First-principles data

Q: What does r²SCAN+rVV10 give for KGe5P7 (space group #10)?
A: The energy of formation is -0.11 eV per atom.

Task: estimate the r2SCAN result for a random alloy of SrHf0.875Zr0.125O3 (space group #140) (remark: The cell didn't keep the structure that is given, since the atoms of one kind of site moved 0.35 Å together, so its values are those of a distorted form).
Answer: volume 13.7 Å³ per atom

Q: What does r²SCAN+rVV10 give for PdK5O2I (space group #123)?
A: The mean Bader basin volume (K) is 22.9 Å³, the mean Bader basin volume (Pd) is 39.7 Å³, the mean Bader basin volume (O) is 17.7 Å³ and the mean Bader basin volume (I) is 58.9 Å³.

Q: What does PBEsol give for SnAl2S (space group #122)?
A: The hole mass (harmonic mean over directions) is 0.934 m_e, the shear modulus (Hill average) is 24.85 GPa, the Young's modulus (Hill average) is 64.89 GPa, the elastic constant C11 is 73.86 GPa and the elastic constant C12 is 48.50 GPa.